With r2SCAN+U, we obtain for F5FeSr (Immm) a mean Bader basin volume V_Bader of Sr of 17.7 Å^3, a mean Bader basin volume V_Bader of Fe of 7.2 Å^3 and a mean Bader basin volume V_Bader of F of 17.1 Å^3.